Computed values

Calculations on MgHg2Te3 in Imm2 (at 2 GPa) with r2SCAN meta-GGA yield a minimum optical phonon frequency ω_min at the Γ point (imaginary modes negative) of 18.15 cm-1.
With HSE06 hybrid DFT, we obtain for Sr3NF3 in P21/m a minimum optical phonon frequency ω_min at the Γ point (imaginary modes negative) of 58.84 cm-1.
Calculations on Sc3NiAl3Si2 in P-62m with DFT (PBEsol) yield a minimum optical phonon frequency ω_min at the Γ point (imaginary modes negative) of 171.1 cm-1, a ρab (phonon-limited, 300 K) of 24.81 uOhm cm, a 300 K lattice-scattering resistivity along c of 45.10 uOhm cm, a total EPC strength λ of 0.310 and an electron mean free path at 300 K of 7.497 nm.
Calculations on Ti2Co in I4/mmm with HSE06 hybrid DFT yield a minimum optical phonon frequency ω_min at the Γ point (imaginary modes negative) of 229.2 cm-1.
Calculations on silver arsenate in P-43n (+3% biaxial strain in the (001) plane, other dimensions held) with r2SCAN meta-GGA yield a minimum optical phonon frequency ω_min at the Γ point (imaginary modes negative) of -37.11 cm-1.
Calculations on beta-nickel monoaluminide (+1.5% shear strain between [110] and [001]) with CHGNet 0.3.0 (machine-learned potential) yield a minimum optical phonon frequency ω_min at the Γ point (imaginary modes negative) of 129.2 cm-1.
With DFT (PBEsol), we obtain for Y4AsBiSb2 in Cmmm (-3.6% biaxial strain in the (001) plane) a minimum optical phonon frequency ω_min at the Γ point (imaginary modes negative) of 63.30 cm-1.
Calculations on GaAsSSe3 in P1 with r2SCAN meta-GGA yield a minimum optical phonon frequency ω_min at the Γ point (imaginary modes negative) of 51.37 cm-1, a one-third of the trace of the high-frequency dielectric tensor of 6.606 and a static refractive index n(0) averaged over directions of 2.570.
With r2SCAN meta-GGA, we obtain for ZrIrCoAl in F-43m (+2.4% biaxial strain in the (001) plane) a minimum optical phonon frequency ω_min at the Γ point (imaginary modes negative) of 152.8 cm-1.
With MACE-MPA-0+D3(BJ) (machine-learned potential), we obtain for CuNbO3 in C2/m (+1% biaxial strain in the (001) plane) a minimum optical phonon frequency ω_min at the Γ point (imaginary modes negative) of 35.01 cm-1.
Calculations on B2 RuAl in Pm-3m (+1.5% biaxial strain in the (110) plane) with DFT-LDA yield a minimum optical phonon frequency ω_min at the Γ point (imaginary modes negative) of 295.1 cm-1.
Calculations on ordered Mg0.4Cd0.4Hg0.2Te in Imm2 (+0.8% biaxial strain in the (100) plane) with r2SCAN meta-GGA yield a minimum optical phonon frequency ω_min at the Γ point (imaginary modes negative) of 23.47 cm-1, a one-third of the trace of the high-frequency dielectric tensor of 6.979 and a static refractive index n(0) averaged over directions of 2.642.
With r2SCAN meta-GGA, we obtain for TlSe3Cl in R3m a minimum optical phonon frequency ω_min at the Γ point (imaginary modes negative) of -32.98 cm-1, a one-third of the trace of the high-frequency dielectric tensor of 5.420 and a static refractive index n(0) averaged over directions of 2.328.
With PET-OMAD-S (machine-learned potential), we obtain for LaSc2Ga3 in P4/mmm (+1.6% biaxial strain in the (001) plane) a minimum optical phonon frequency ω_min at the Γ point (imaginary modes negative) of 77.97 cm-1.
With DFT (PBEsol), we obtain for ordered LiMg0.5Cd0.5N in R3m a minimum optical phonon frequency ω_min at the Γ point (imaginary modes negative) of 160.5 cm-1.
With DFT (PBEsol), we obtain for TiCoZn in Cmcm a minimum optical phonon frequency ω_min at the Γ point (imaginary modes negative) of 108.4 cm-1.